YLa2Cs3Te6 (No. 12) | r2SCAN+rVV10 | conduction-band effective mass 0.54 m₀
Rh3SrSi2 (No. 191) | DFT-r2SCAN | unscreened Drude plasma energy 5.09 eV | minimum unscreened ħω_p over polarizations 2.90 eV | energy of the lowest-lying plasmon 17.48 eV | LSPR quality factor −ε′/ε″ (λ = 633 nm) 0.26 | solar energy absorption of an opaque layer 40 % | T_lum (film thickness 10 nm) 30 %
KCrS2O8 (No. 147), temperature: 300 K | r2SCAN+U | cubic-to-harmonic force ratio in percent at classical thermal displacements 13
Al6Sr2O11 (No. 58) | DFT-r2SCAN | Fröhlich coupling constant α for electrons 2.79 | conduction-band polaron binding energy 165 meV | electron polaron effective mass 0.78 m₀ | mean longitudinal optical phonon energy 57 meV
MoTi5 (No. 2) | DFT-r2SCAN | C24 -0.5 GPa | C25 0.9 GPa | C26 -2.7 GPa | C34 3.1 GPa | C35 -4.3 GPa | C36 1.5 GPa
AlTa7N8 (Fm-3m) | DFT-r2SCAN | absorptive part of the interband relative permittivity at 0.5 eV 160 | absorptive part of the interband relative permittivity at 0.75 eV 101 | absorptive part of the interband relative permittivity at 1 eV 68 | absorptive part of the interband relative permittivity at 1.25 eV 47 | absorptive part of the interband relative permittivity at 1.5 eV 26 | absorptive part of the interband relative permittivity at 2 eV 12
In2AlPSb2 (I-4m2) | DFT-PBEsol | Voigt–Reuss–Hill shear modulus 26.39 GPa | VRH-averaged elastic modulus E 67.87 GPa | elastic stiffness coefficient c11 94.01 GPa | elastic stiffness coefficient c12 23.83 GPa | elastic stiffness coefficient c13 40.73 GPa
Pd8In2Se (P4/mmm) | DFT-r2SCAN | rms displacement of Pd along c at 298 K 0.085 Å | √⟨u_⊥c²⟩ of Pd at 298 K 0.084 Å | rms displacement of In along c at 298 K 0.080 Å | √⟨u_⊥c²⟩ of In at 298 K 0.081 Å | rms displacement of Se along c at 298 K 0.077 Å | √⟨u_⊥c²⟩ of Se at 298 K 0.081 Å
Pnna GeAsSe(001) on Fm-3m Xe(111) | r2SCAN+rVV10 | work of separation 0.146 J/m² | shortest distance across the interface 3.97 Å | interface dipole barrier 0.0825 eV
CaAc2B10O19 (C2) | DFT-r2SCAN | d_NN(B–O) 1.33 Å | d_NN(Ac–O) 2.36 Å | d_NN(Ca–O) 2.38 Å
GdFrS2 (No. 166) | r2SCAN+rVV10 | convex hull distance ΔE_hull 0.0 meV per atom | ρ 6.14 g cm⁻³ | formation energy with SOC -2.091 eV atom⁻¹
RuSbO4 (No. 14), temperature: 300 K | DFT-r2SCAN | median mean free path of heat-carrying phonons 100 nm | κ-weighted median phonon speed 3.9 km/s | median heat-carrier lifetime 24 ps
AlAgK2As2 (No. 72) | r2SCAN+rVV10 | conduction-band effective mass 0.17 m₀
Co2Sb3 (No. 167), point defect N_i^0, supercell of 30 atoms, under cobalt-rich conditions | N12 (remark: doubtful: it includes the strain energy of another functional's geometry) | defect formation energy 1.59 eV
AuWSe4 (No. 10) | DFT-PBEsol | volume per atom 22.5 Å^3/atom
ZrHfO4 (No. 7), La_Hf–La_Zr center, ordered alloy | DFT-HSE06 (remark: the host may rearrange around La_Hf–La_Zr(+2); shallow levels aren't counted) | most positive stable charge state 2 e
La3O4At (No. 123), point defect Lu_La (4-fold site), on 1 of 12 sublattice sites | DFT-HSE06 | theoretical max. energy gap near E_F 3.623 eV | theoretical electronic gap between occupied and empty levels 3.623 eV
Sn2AlBa3 (No. 62) | DFT-r2SCAN | Ba 5p PDOS per atom integrated over occupied states 6.0 | Ba 5p-band center vs. E_F (occupied states) -14.13 eV | Al 3p PDOS per atom integrated over occupied states 2.5 | Al 3p-band center vs. E_F (occupied states) -2.51 eV | Sn 5s PDOS per atom integrated over occupied states 1.6 | Sn 5s-band center vs. E_F (occupied states) -6.86 eV
AlNaS2 (No. 166) | DFT-PBEsol | lowest zone-center optical phonon frequency (negative if imaginary) -102.5 1/cm
chalcopyrite CdSiAs2, point defect P_Si, growth conditions giving the lowest defect formation energy | r2SCAN with HSE06 band edges (remark: further charges may be stable) | formation energy ΔE_f with the Fermi level at the center of the bandgap 0.99 eV
amorphous Si14S56Te30 | r2SCAN with HSE06's shift (remark: a learned potential made the glass) | refractive index (1550 nm) 2.901
SnGeSe4 (No. 112), temperature: 300 K | r2SCAN+rVV10 | lattice thermal conductivity along the a axis 1.5 W/mK | κ_L along b 1.5 W/mK | lattice part of the thermal conductivity along c 1.9 W/mK
InSBr (No. 156) | r2SCAN+rVV10 | d_NN(In–S) 2.52 Å | d_NN(In–Br) 2.87 Å
Ta3La2O8S2 (No. 58), point defect V_O, Wyckoff site 4g, x = 0.13, y = 0.55, z = 0, growth conditions minimizing the defect's E_form | r2SCAN with HSE06 band edges (remark: further charges may be stable) | formation energy at the VBM for charge state 0 1.86 eV